Within optB86b-vdW, tetragonal SrCuSn₂Si (space group I4mm, no. 107) is found to have a volume of the unit cell of 230.7 Å³ and a number of atoms in the cell of 10.